* Cu1 Sn1 Te2 (P2/m, No. 10): r2SCAN+rVV10 energy above hull 73 meV/atom, cohesive energy 3.28 eV/atom, states at Fermi level 0.27 per eV per atom, unenhanced Sommerfeld coefficient 2.56 mJ/(mol K²), density 6.45 g/cm³, formation energy with spin-orbit coupling -0.116 eV/atom
* Mg3RhGa4 (C2/m): DFT-r2SCAN energy above hull 103 meV/atom, cohesive energy 3.01 eV/atom, states at Fermi level 0.29 per eV per atom, unenhanced Sommerfeld coefficient 5.44 mJ/(mol K²), density 5.22 g/cm³
* K2URuO6 (Fm-3m): DFT-r2SCAN energy above hull 21 meV/atom, cohesive energy 5.38 eV/atom, states at Fermi level 0.24 per eV per atom, unenhanced Sommerfeld coefficient 5.7 mJ/(mol K²), density 6.30 g/cm³, formation energy with spin-orbit coupling -2.361 eV/atom
* Au1 Ca2 Ge2 (C2/m, No. 12): DFT-r2SCAN energy above hull 11 meV/atom, cohesive energy 3.84 eV/atom, states at Fermi level 0.29 per eV per atom, unenhanced Sommerfeld coefficient 3.45 mJ/(mol K²), density 6.20 g/cm³, formation energy with spin-orbit coupling -0.776 eV/atom
* Ge4 Ni4 Pr3 (Immm, No. 71): DFT-r2SCAN energy above hull 0.0 meV/atom, states at Fermi level 0.71 per eV per atom, unenhanced Sommerfeld coefficient 18.4 mJ/(mol K²), density 7.61 g/cm³
* Hg3 Sr1 (P6_3/mmc, No. 194): DFT-r2SCAN energy above hull 0.0 meV/atom, cohesive energy 1.26 eV/atom, states at Fermi level 0.51 per eV per atom, unenhanced Sommerfeld coefficient 4.80 mJ/(mol K²), density 10.49 g/cm³, formation energy with spin-orbit coupling -0.499 eV/atom
* As4 Sr2 Y1 Zr1 (P2/m, No. 10): r2SCAN+rVV10 energy above hull 62 meV/atom, cohesive energy 4.72 eV/atom, states at Fermi level 0.35 per eV per atom, unenhanced Sommerfeld coefficient 6.64 mJ/(mol K²), density 5.21 g/cm³
* Pt12 Rh3 Ru1 (P4/mmm, No. 123): DFT-r2SCAN energy above hull 21 meV/atom, cohesive energy 5.68 eV/atom, states at Fermi level 1.57 per eV per atom, unenhanced Sommerfeld coefficient 59.0 mJ/(mol K²), density 19.11 g/cm³, formation energy with spin-orbit coupling -0.006 eV/atom
* Rh5 Sc1 Zn4 (P4/mmm, No. 123): DFT-r2SCAN energy above hull 33 meV/atom, cohesive energy 4.29 eV/atom, states at Fermi level 0.41 per eV per atom, unenhanced Sommerfeld coefficient 9.5 mJ/(mol K²), density 9.81 g/cm³
* Nb2Mn3Co (R-3m): DFT-r2SCAN energy above hull 70 meV/atom, cohesive energy 4.60 eV/atom, states at Fermi level 0.98 per eV per atom, unenhanced Sommerfeld coefficient 13.86 mJ/(mol K²), density 8.10 g/cm³
* Mg2AuGa (P4/mmm): DFT-r2SCAN energy above hull 35 meV/atom, cohesive energy 2.79 eV/atom, states at Fermi level 0.29 per eV per atom, unenhanced Sommerfeld coefficient 2.76 mJ/(mol K²), density 7.29 g/cm³, formation energy with spin-orbit coupling -0.377 eV/atom
* Cr1 N2 Zn1 (I-42d, No. 122): DFT-r2SCAN energy above hull 56 meV/atom, cohesive energy 4.05 eV/atom, states at Fermi level 0.10 per eV per atom, unenhanced Sommerfeld coefficient 0.96 mJ/(mol K²), density 5.39 g/cm³
* Co1 Fe1 Pt1 (P6_3/mmc, No. 194): DFT-r2SCAN energy above hull 86 meV/atom, cohesive energy 5.21 eV/atom, states at Fermi level 0.25 per eV per atom, unenhanced Sommerfeld coefficient 1.77 mJ/(mol K²), density 13.34 g/cm³, formation energy with spin-orbit coupling -0.175 eV/atom
* Ni6RhPt5 (Immm): DFT-r2SCAN energy above hull 7 meV/atom, cohesive energy 5.25 eV/atom, states at Fermi level 1.06 per eV per atom, unenhanced Sommerfeld coefficient 30.0 mJ/(mol K²), density 15.21 g/cm³, formation energy with spin-orbit coupling -0.101 eV/atom
* Ir1 Mn2 Ni1 (I-4m2, No. 119): DFT-r2SCAN energy above hull 82 meV/atom, cohesive energy 4.86 eV/atom, states at Fermi level 0.52 per eV per atom, unenhanced Sommerfeld coefficient 4.92 mJ/(mol K²), density 11.56 g/cm³, formation energy with spin-orbit coupling -0.297 eV/atom
* Hf4 Sc3 Zr2 (P-1, No. 2): DFT-r2SCAN energy above hull 44 meV/atom, cohesive energy 5.40 eV/atom, states at Fermi level 0.80 per eV per atom, unenhanced Sommerfeld coefficient 17.01 mJ/(mol K²), density 8.27 g/cm³, formation energy with spin-orbit coupling 0.031 eV/atom